DFT results

TaPt6Cu (space group P4/mmm) by DFT-r2SCAN → resistivity times mean free path along worst axis 12.4 ×10⁻¹⁶ Ω m²
monoclinic CuMo6Se6 (space group C2/m) by r2SCAN+rVV10 → states at the Fermi level per eV per atom of its element (Cu 3d) 0.36, states at the Fermi level per eV per atom of its element (Mo 4d) 0.48, states at the Fermi level per eV per atom of its element (Se 4p) 0.26
cubic Ba4AgTi3O12 (space group Im-3m) by DFT-r2SCAN → magnetic moment 0.0 μB/atom
TaCu6Al5 (space group Cmmm), +1.6% biaxial strain in the (001) plane by DFT-PBEsol → volume 13 Å³/atom
cubic AlAs (110) contacted by cubic SrHg (110) by r2SCAN+rVV10 with HSE06 band edges (remark: this method failed a lab check: a barrier's change between two metals on one substrate) → electron barrier 0.84 eV, hole barrier 1.14 eV
In13Ge25Se62 glass by r2SCAN with HSE06's shift (remark: a learned potential made the glass) → refractive index at 1550 nm 2.735
tetragonal TiIn2 (space group P4/mmm) by DFT-r2SCAN → unscreened plasma energy of free electrons 4.87 eV, least unscreened plasma energy over polarisations 3.80 eV, lowest plasmon 12.88 eV, sunlight absorbed by an opaque piece 46 %, daylight through a 10 nm film 24 %, width of hyperbolic range 0.00 eV
tetragonal VW3Cr2 (space group P4/mmm) by DFT-r2SCAN → states at Fermi level with spin-orbit coupling 0.51 per eV per atom, cohesive energy with spin-orbit coupling 5.67 eV/atom
triclinic C12H12BF2N3O (space group P-1) by r2SCAN+rVV10 → elastic constant (C11) 30.1 GPa, elastic constant (C12) 5.3 GPa, elastic constant (C13) 9.6 GPa, elastic constant (C22) 42.1 GPa, elastic constant (C23) 5.6 GPa, elastic constant (C33) 17.9 GPa
monoclinic Ba4SnC3 (space group C2/m) by DFT-r2SCAN → density 4.36 g/cm³, energy above competing phases 50 meV/atom, cohesive energy 4.60 eV/atom
rhombohedral Bi3O4F (space group R-3m), negative charge carriers (e⁻) by r2SCAN + SOC → Seebeck coefficient at 600 K (doping 1e+18 per cm³) -736 μV/K, Seebeck coefficient at 600 K (doping 1e+19 per cm³) -537 μV/K, Seebeck coefficient at 600 K (doping 1e+20 per cm³) -340 μV/K, Seebeck coefficient at 600 K (doping 1e+21 per cm³) -150 μV/K
Ag2Au5Zn3 (space group C2/c) by DFT-r2SCAN → states at Fermi level with spin-orbit coupling 0.25 per eV per atom